PET-OMAD, quasi-harmonic to first order, at constant pressure (on a structure that the potential relaxed and DFT didn't) gives YTiTaO6 in P312 a molar heat capacity C_p at 300 K using a machine-learning force field of 173.7 J/(mol K).
DFT (PBEsol) predicts that Si3GeO8 in Immm has an orientation-averaged linear thermal expansion coefficient α_L(300 K) of 4.635 ppm/K, an average Grüneisen parameter at 300 K of 1.246, a constant-pressure heat capacity at 300 K of 180.4 J/(mol K) and an entropy at 298.15 K of 116.56 J/(mol K).
PBEsol, harmonic, at constant volume predicts that Li2ScCuSb2 in P3m1, #156 (element: Sb) has an isochoric heat capacity at T = 298 K from harmonic lattice dynamics (DFT-PBEsol) of 136.2 J/(mol K).
In the lab, NaCl (Fm-3m) shows a linear thermal expansion coefficient of 39.6 10⁻⁶/K (halite, 298 K), a Grüneisen parameter of 1.57 (at the Debye temperature), a heat capacity of 50.51 J/(mol K) (298 K) and a standard entropy of 72.38 J/(mol K) (298 K). PET-OMAD-S (machine-learned potential) predicts that rocksalt sodium chloride (NaCl) has an orientation-averaged linear thermal expansion coefficient α_L(300 K) of 36.88 ppm/K, an average Grüneisen parameter at 300 K of 1.542, a constant-pressure heat capacity at 300 K of 50.32 J/(mol K) and an entropy at 298.15 K of 72.32 J/(mol K).
PBEsol, harmonic, at constant volume predicts that CsSrHTe in P-6m2, #187 (element: Sr) has an isochoric heat capacity at T = 298 K from harmonic lattice dynamics (DFT-PBEsol) of 86.4 J/(mol K).
PET-OMAD-S (machine-learned potential) gives AlBNAs in R3m, #160 a frequency of the lowest Γ-point optical mode (negative values denote imaginary frequencies) of 150.2 cm-1, an orientation-averaged linear thermal expansion coefficient α_L(300 K) of 3.656 ppm/K, a linear thermal expansion coefficient perpendicular to the c axis at 300 K of 5.482 ppm/K, a linear expansion coefficient α_∥c at 300 K of 0.004 ppm/K, an average Grüneisen parameter at 300 K of 0.709 and a constant-pressure heat capacity at 300 K of 68.08 J/(mol K).
PBEsol+DMFT at 600 K gives LaCoBr in P-3m1, #164 (double counting: following, kelvin: 600) a smaller of the magnetic-ion shares of the valence and conduction band edge states in DMFT, taken as 0 when no gap exists or a wide band sets it of 0.0 % and an electronic heat capacity coefficient by DMFT of 14.1 mJ/(mol K²).
DFT (PBEsol) predicts that SrPd2P2 in I4/mmm has a frequency of the lowest Γ-point optical mode (negative values denote imaginary frequencies) of 90.22 cm-1, an orientation-averaged linear thermal expansion coefficient α_L(300 K) of 15.22 ppm/K, an average Grüneisen parameter at 300 K of 2.366, a constant-pressure heat capacity at 300 K of 121.65 J/(mol K) and an entropy at 298.15 K of 172.60 J/(mol K).
r2SCAN, harmonic predicts that CrCuB in Cmcm, #63 has a ratio of upper to lower edge energy of the lowest-energy phonon gap with the r2SCAN meta-GGA (taken as 1 if gapless) of 1.43, a zero-point vibrational energy (ZPVE) from the r2SCAN meta-GGA of 65.9 meV/atom and a lattice vibrational entropy (r2SCAN, T = 298 K) of 58.2 J/(mol K).
PET-OMAD-S (machine-learned potential) predicts that Hf2MgB6 in R-3m, #166 has an orientation-averaged linear thermal expansion coefficient α_L(300 K) of 6.698 ppm/K, an average Grüneisen parameter at 300 K of 1.461, a constant-pressure heat capacity at 300 K of 148.86 J/(mol K) and an entropy at 298.15 K of 123.75 J/(mol K).
r2SCAN+rVV10, harmonic, at constant volume gives Zn2GeSiN4 in Pc (element: Ge) a lattice specific heat at 298 K in the harmonic approximation (r2SCAN) of 132.8 J/(mol K).
PET-OMat, harmonic (on a structure that the potential relaxed and DFT didn't) predicts that szomolnokite (FeSO4·H2O) (element: Fe) has an upper-to-lower edge frequency ratio of the lowest phonon band gap (machine-learning potential, 1 if no gap) of 1.22, an E_ZP (ML potential) of 134.5 meV/atom, a vibrational entropy at 298 K from a machine-learning potential of 141.3 J/(mol K), a MLIP harmonic C_V(298 K) of 131.4 J/(mol K) and an average vibrational frequency of Fe from a machine-learning potential of 188 cm-1.
Measurements on BaCl2 (Pnma) find a heat capacity of 75.1 J/(mol K) (298.15 K) and a standard entropy of 126 J/(mol K) (298.15 K). PET-OMAD-S (machine-learned potential) gives cubic BaCl2 in Fm-3m a frequency of the lowest Γ-point optical mode (negative values denote imaginary frequencies) of 122.8 cm-1, an orientation-averaged linear thermal expansion coefficient α_L(300 K) of 30.83 ppm/K, an average Grüneisen parameter at 300 K of 2.337, a constant-pressure heat capacity at 300 K of 77.43 J/(mol K) and an entropy at 298.15 K of 128.01 J/(mol K).
PET-MAD, harmonic (on a structure that the potential relaxed and DFT didn't) gives (H3O)Cl·H2O in Pm an upper-to-lower edge frequency ratio of the lowest phonon band gap (machine-learning potential, 1 if no gap) of 1.66, an E_ZP (ML potential) of 204.4 meV/atom, a vibrational entropy at 298 K from a machine-learning potential of 119.2 J/(mol K) and a MLIP harmonic C_V(298 K) of 94.4 J/(mol K).
a learned potential, harmonic, at constant volume, on a structure that the potential relaxed and DFT didn't predicts that Na5LiB6O12 in C2, #5 (element: Li) has a MLIP harmonic C_V(298 K) of 382 J/(mol K).
PET-OMAD-S (machine-learned potential) gives LiMgPdCd in F-43m, #216 a frequency of the lowest Γ-point optical mode (negative values denote imaginary frequencies) of 134.6 cm-1, an orientation-averaged linear thermal expansion coefficient α_L(300 K) of 19.09 ppm/K, an average Grüneisen parameter at 300 K of 1.772, a constant-pressure heat capacity at 300 K of 94.92 J/(mol K) and an entropy at 298.15 K of 133.72 J/(mol K).
PBEsol, harmonic gives Zn7Al in Fm-3m, #225 a PBEsol first phonon gap edge ratio (upper/lower, 1 if gapless) of 1.18, a zero-point vibrational energy calculated with PBEsol of 23.7 meV/atom, a harmonic lattice entropy at 298 K from PBEsol phonons of 319.2 J/(mol K) and an isochoric heat capacity at T = 298 K from harmonic lattice dynamics (DFT-PBEsol) of 192.0 J/(mol K).
PBEsol, quasi-harmonic to first order, at constant pressure, with the electrons' part, if any predicts that Cu2ZnGa in Pnma, #62 has a PBEsol specific heat at constant pressure at 300 K of 100.4 J/(mol K).
DFT (PBEsol) predicts that rocksalt tin antimonide (SnSb) has an average Grüneisen parameter at 300 K of 2.055, a constant-pressure heat capacity at 300 K of 51.30 J/(mol K) and an entropy at 298.15 K of 95.02 J/(mol K).
PET-MAD, by thermodynamic integration predicts that Zr5BSb3 in P63/mcm, #193 has a melting temperature from a universal interatomic potential of 2311 K, a melting enthalpy ΔH_m from a foundation-model potential of 349.2 kJ/mol and a solid-to-liquid volume change predicted by a foundation-model potential of 11.0 %.
PET-MAD, anharmonic (SCPH), at 300 K, on a structure that the potential relaxed and DFT didn't predicts that Ni2P3S in P-1, #2 (temperature: 300) has a V(300 K) from SCPH with an ML potential of 15.46 Å^3/atom and a MLP-based SCPH phonon entropy S_ph at 300 K of 130.2 J/(mol K).
self-consistent phonons (a learned potential corrected by PBEsol, on DFT's structure as the potential relaxed it when warm) gives RbScSi in P4/nmm (temperature: 300) a vibrational entropy at 300 K (SCPH, PBEsol-corrected ML potential) of 112.5 J/(mol K) and a T_min for dynamical stability (SCPH, PBEsol-corrected MLIP) of 0.0 K.
As measured, CuGaO2 (R-3m) at ambient pressure has a standard entropy of 83.3 J/(mol K) (298 K). DFT (PBEsol) predicts that delafossite copper gallium oxide (CuGaO2) in R-3m, #166 (pressure: 5 GPa) has an entropy at 298.15 K of 80.72 J/(mol K).
PET-OMAD-S (machine-learned potential) predicts that rock-salt ScAs in Fm-3m has an orientation-averaged linear thermal expansion coefficient α_L(300 K) of 11.29 ppm/K, an average Grüneisen parameter at 300 K of 1.548, a constant-pressure heat capacity at 300 K of 47.22 J/(mol K) and an entropy at 298.15 K of 60.12 J/(mol K).
DFT (PBEsol) gives NbW2 in I4/mmm, #139 a frequency of the lowest Γ-point optical mode (negative values denote imaginary frequencies) of 159.3 cm-1, an orientation-averaged linear thermal expansion coefficient α_L(300 K) of 4.687 ppm/K, a linear thermal expansion coefficient perpendicular to the c axis at 300 K of 4.486 ppm/K, a linear expansion coefficient α_∥c at 300 K of 5.090 ppm/K, an average Grüneisen parameter at 300 K of 1.594 and a constant-pressure heat capacity at 300 K of 71.55 J/(mol K).
r2SCAN+rVV10, harmonic, at constant volume gives cesium tetrabromopalladate(II) (Cs2PdBr4) in P4/mmm, #123 a lattice specific heat at 298 K in the harmonic approximation (r2SCAN) of 170.1 J/(mol K).
a learned potential, harmonic, at constant volume, on a structure that the potential relaxed and DFT didn't predicts that ZrTa2H3 in R-3m, #166 (element: H) has a MLIP harmonic C_V(298 K) of 77.4 J/(mol K).
PET-OMAD-S (machine-learned potential) predicts that NaAlSi in P4/nmm, #129 (pressure: 6 GPa) has an entropy at 298.15 K of 74.34 J/(mol K).
r2SCAN, harmonic gives Na3Tm5Ag2Te10 in P-3m1, #164 (element: Ag) a ratio of upper to lower edge energy of the lowest-energy phonon gap with the r2SCAN meta-GGA (taken as 1 if gapless) of 1, a zero-point vibrational energy (ZPVE) from the r2SCAN meta-GGA of 17.9 meV/atom, a lattice vibrational entropy (r2SCAN, T = 298 K) of 928 J/(mol K), a mean vibration frequency of silver atoms with the r²SCAN meta-GGA of 50 cm-1 and a mean force constant of Ag (r2SCAN) of 18 N/m.
DFT (PBEsol) predicts that half-Heusler LuNiSb in F-43m has a frequency of the lowest Γ-point optical mode (negative values denote imaginary frequencies) of 161.1 cm-1, an orientation-averaged linear thermal expansion coefficient α_L(300 K) of 10.28 ppm/K, an average Grüneisen parameter at 300 K of 1.647, a constant-pressure heat capacity at 300 K of 72.69 J/(mol K) and an entropy at 298.15 K of 107.07 J/(mol K).
PET-OMAD-S (machine-learned potential) gives Hf3TiB8 in P6/mmm, #191 an orientation-averaged linear thermal expansion coefficient α_L(300 K) of 6.000 ppm/K, an average Grüneisen parameter at 300 K of 1.422, a constant-pressure heat capacity at 300 K of 197.3 J/(mol K) and an entropy at 298.15 K of 165.8 J/(mol K).
PBEsol, quasi-harmonic to first order, at constant pressure, with the electrons' part, if any predicts that Sr3CaSn16 in Imm2, #44 has a PBEsol specific heat at constant pressure at 300 K of 516 J/(mol K).